Simulation summary

When Ba3V4O13 in C2/c is calculated with revPBE (remark: it relaxed far from the starting structure), the ε<sub>∞</sub> is 3.29. We ran HSE on BaGa12O19 in P63mc and found that its ε<sub>∞</sub> is 3.76, its optical refractive index is 1.94, its birefringence is 0.023, its sub-bandgap reflectance is 0.102 and its electronic dipole polarizability is 38.4 Å³ per formula unit. We ran r²SCAN on Sr2SeO5 in I4mm and found that its ε<sub>∞</sub> is 3.11, its ionic permittivity is 11.2, its optical refractive index is 1.76, its birefringence is 0.074, its sub-bandgap reflectance is 0.076 and its electronic dipole polarizability is 11.7 Å³ per formula unit. When V<sub>2</sub>Se<sub>9</sub> in C2/c is calculated with r2SCAN+rVV10 and PBEsol+U, the ε<sub>∞</sub> is 10.0, the ionic permittivity is 3.25, the optical refractive index is 3.17, the birefringence is 0.797, the sub-bandgap reflectance is 0.271 and the electronic dipole polarizability is 48.5 Å³ per formula unit. We ran r²SCAN on SrPO3F in P21/c and found that its ε<sub>∞</sub> is 2.51, its ionic permittivity is 4.68, its optical refractive index is 1.58, its birefringence is 0.049, its sub-bandgap reflectance is 0.051 and its electronic dipole polarizability is 6.53 Å³ per formula unit. We ran PBEsol+U on Nb3Si(PO4)6 in R3 (remark: has imaginary modes) and found that its ε<sub>∞</sub> is 3.42, its optical refractive index is 1.85, its birefringence is 0.045, its sub-bandgap reflectance is 0.089, its electronic dipole polarizability is 49.3 Å³ per formula unit and its highest polar LO phonon frequency is 1285 1/cm. When AlW<sub>3</sub>O<sub>8</sub> in P-1 is calculated with r2SCAN+U and PBEsol+U, the ε<sub>∞</sub> is 5.78, the ionic permittivity is 11.4, the optical refractive index is 2.40, the birefringence is 0.139, the sub-bandgap reflectance is 0.170 and the electronic dipole polarizability is 18.8 Å³ per formula unit. When Li<sub>4</sub>LuSc<sub>3</sub>C<sub>2</sub>O<sub>4</sub> in R-3m is calculated with r²SCAN, the ε<sub>∞</sub> is 8.15, the lowest zone-center optical phonon frequency is 119 1/cm, the ω<sub>max</sub>(Γ) with LO–TO splitting is 709 1/cm, the lowest polar phonon frequency is 147 1/cm and the Δn(0) is 3.66.